Formula	Space group	experimental value	Theory	Vibrational entropy at 50 K [J/(mol K)]	Vibrational entropy at 100 K [J/(mol K)]	Vibrational entropy at 200 K [J/(mol K)]	Vibrational entropy at 298 K [J/(mol K)]	Vibrational entropy at 600 K [J/(mol K)]	Vibrational entropy at 1000 K [J/(mol K)]
K2BiF5	Pnma	-	DFT-r2SCAN	32.0	92.0	192.8	263.2	396.8	497.6
α-Ga₄GeO₈	-	-	DFT-r2SCAN	8	43	131	214	402	558
zirconium sulfocarbide MAX phase (Zr2CS)	-	-	DFT-r2SCAN	2.8	17.2	53.6	83.6	146.4	195.6
pyrochlore Lu₂Ru₂O₇	-	-	DFT-r2SCAN	18	58	146	222	388	522
orthorhombic CsNaHfO₃	Cmcm, no. 63	-	DFT-r2SCAN	21.6	58.2	121.2	168.0	262.2	336.6
NaLi3Si6	Pnma	-	DFT-r2SCAN	11	51	147	226	386	510
BiFeO4	I41md	-	r²SCAN+U	7.8	29.4	78.6	121.2	212.4	285.6
orthorhombic BaAgScTe₃	Cmcm, no. 63	-	r²SCAN+rVV10	51.6	123.0	216.0	273.6	377.4	453.6
SrMg2Pt	Cmcm	-	DFT-r2SCAN	21.6	58.4	114.0	150.8	218.4	269.2
rhombohedral BaGe(BO₃)₂	R3̄, no. 148	-	DFT-r2SCAN	13	42	105	160	290	404
monoclinic Tl₂PaBr₆	P2₁/c, no. 14	-	r²SCAN+rVV10	137.7	258.3	402.3	489.6	644.4	758.7
tetragonal LaCuGa₃	I4mm, no. 107	-	DFT-r2SCAN	20.5	68.0	139.5	186.5	271.5	335.0
cubic Sr₃SnN	Pm3̄m, no. 221	-	r²SCAN+rVV10	32.0	83.0	154.5	200.5	285.5	349.0
triclinic BaAuF₆	P1̄, no. 2	-	DFT-r2SCAN	27.2	78.4	165.6	231.2	360.0	459.2
palladinite (palladium monoxide) (PdO)	-	standard entropy = 39.3 J/(mol K) (298 K)	DFT-r2SCAN	2.8	10.6	26.6	40.4	70.4	94.6
tetragonal TiTaO₄	I4₁md, no. 109	-	r²SCAN+U	6.6	24.6	69.0	109.8	198.6	271.2